First-principles data

| Crystal | Symmetry | Case | Functional | Remark | Result |
|---|---|---|---|---|---|
| LiCaAlF6 | P-31c | at 300 K | r2SCAN | - | frequency ω at which the normalized cumulative κ_L reaches 50% 71 1/cm; frequency ω at which the normalized cumulative κ_L reaches 90% 179 1/cm |
| Fr2AgCmCl6 | Fm-3m | - | HSE06 | - | theoretical band gap E_g 4.67 eV |
| MgNi2O3 (magnesium nickel oxide) | Fm-3m, cubic | - | HSE06 | the magnetic order is undecided | highest magnetic moment on any atom 1.70 μ_B; μ_0M_s 0.28 T; energy advantage of parallel spin alignment over the best alternative arrangement -60 meV per magnetic atom |
| orthorhombic perovskite-structured strontium hafnate (001)/CuPd(110) interface | - | - | r2SCAN+rVV10 | this method failed a lab check: a work of adhesion's change between two substrates | work of separation (WoS) 1.36 J m⁻²; W_adh (upper limit 2 × metal surface energy) 1.36 J m⁻²; Young–Dupré contact angle 108 ° |
| SrUVO6 | P312 | - | r2SCAN+U | - | nearest-neighbour V–O distance 1.94 Å; nearest-neighbour U–O distance 2.08 Å; nearest-neighbour Sr–O distance 2.55 Å |
| AlSbSe4 | C2/m | - | rVV10 | - | theoretical band gap E_g 0.00 eV |
| PbCu3V2O8Cl2 | Ibam | - | r2SCAN | - | formation energy -1.66 eV/atom |
| intermetallic La4MgZn5 | P4/mmm, tetragonal | - | r2SCAN | - | shortest Zn–Zn distance 2.87 Å; nearest-neighbour Mg–Zn distance 2.96 Å; nearest-neighbour La–Zn distance 3.21 Å |